DFT results

GGA-PBEsol run on YAgSe2 in C2 finished: frequency of the lowest Γ-point optical mode (negative values denote imaginary frequencies) = 46.97 cm-1, average electronic part of the relative permittivity = 9.627, n_avg (long-wavelength limit, mean over directions) = 3.103
r²SCAN run on Sr4Sb2O in I4mm, +1% [001] uniaxial strain finished: computed VBM–CBM gap = 1.38 eV